{"compound": "SrAgI", "space_group": "P-3m1, trigonal", "method": "r2SCAN+rVV10", "total magnetic moment per formula unit [μB]": 0.00}
{"compound": "Np2Ir3Sn", "space_group": "P6_3/mmc, hexagonal", "method": "DFT (r2SCAN)", "net moment [μB/formula unit]": 0.00}
{"compound": "Mg2FeAl3S8", "space_group": "Imm2, orthorhombic", "method": "DFT (r2SCAN)", "magnetic moment [μB/formula unit]": 0.00}
{"compound": "beta-diindium triselenide", "method": "rev-vdW-DF2", "magnetic moment [μB per formula unit]": 0.00}
{"compound": "CaY2Ir6", "space_group": "I41/amd", "method": "DFT-PBE", "magnetic moment per formula unit [μB]": 0.00}
{"compound": "Mg2TaVIr4", "space_group": "R-3m, rhombohedral", "method": "DFT-PBE", "total spin moment per formula unit [μB]": 1.72}
{"compound": "BaCaV2O6", "space_group": "Cmcm", "method": "DFT (r2SCAN)", "total spin moment [μB per formula unit]": 0.00}
{"compound": "Mn3Fe3GaSiB", "space_group": "P-6, hexagonal", "method": "DFT (r2SCAN)", "net moment per formula unit [μB]": 15.64}
{"compound": "CsHf24Sb20Te8", "space_group": "P-6m2, hexagonal", "method": "r2SCAN+rVV10", "net magnetic moment [μB per formula unit]": 0.00}
{"compound": "GdCuO2", "space_group": "R-3m", "method": "SOGGA11", "remark": "other calculations of this phase find no net moment", "total magnetic moment [μB per formula unit]": 7.0}
{"compound": "Na3CuZn2As3", "space_group": "P-62m, hexagonal", "method": "r2SCAN+rVV10", "total magnetic moment [μB/formula unit]": 0.00}
{"compound": "PbLu2I2", "space_group": "P-3m1, trigonal", "method": "optB86b-vdW", "total spin moment [μB/formula unit]": 0.00}
{"compound": "Y5Pd4", "space_group": "P-1, triclinic", "method": "DFT (r2SCAN)", "net moment per formula unit [μB]": 0.00}
{"compound": "Y2Ni12P7", "space_group": "P-6, hexagonal", "method": "r2SCAN+rVV10", "magnetic moment [μB/formula unit]": 0.00}
{"compound": "Sr4Ga3Al3O12Te", "space_group": "P-43n, cubic", "method": "DFT (r2SCAN)", "net moment per formula unit [μB]": 0.00}
{"compound": "MgMnRhPt", "space_group": "F-43m, cubic", "method": "r2SCAN+rVV10", "total spin moment per formula unit [μB]": 4.58}
{"compound": "orthorhombic LISe", "method": "DFT-PBE", "total magnetic moment [μB/formula unit]": 0.00}
{"compound": "Ba2RuO2Se2", "space_group": "C2/m", "method": "DFT (r2SCAN)", "remark": "other calculations of this phase find no net moment", "magnetic moment per formula unit [μB]": 2.00}
{"compound": "vanadium(II) iodide (VI2)", "space_group": "P-3m1, trigonal", "method": "PBE+U", "remark": "other calculations of this phase find no net moment", "total spin moment [μB per formula unit]": 3.0}
{"compound": "AlHf4N3", "space_group": "P6_3/mmc, hexagonal", "method": "DFT-PBEsol", "net magnetic moment per formula unit [μB]": 0.00}
{"compound": "Y4ThAs5", "space_group": "I4/m, tetragonal", "method": "DFT (r2SCAN)", "magnetic moment [μB per formula unit]": 0.00}
{"compound": "Pb2CuUSe5", "space_group": "Cmc2_1, orthorhombic", "method": "r2SCAN+rVV10", "net magnetic moment [μB/formula unit]": 0.00}
{"compound": "low clinoferrosilite (iron(II) metasilicate)", "method": "r2SCAN+rVV10", "total spin moment [μB/formula unit]": 0.00}
{"compound": "silver(I) nitrite (AgNO2)", "space_group": "Imm2, orthorhombic", "method": "hybrid DFT (HSE06)", "total spin moment [μB per formula unit]": 0.00}